Simulation summary

Pt6Cu5Si in Cmmm, No. 65 by r²SCAN -> ρλ product along the least favorable axis 12.6 ×10⁻¹⁶ Ω m²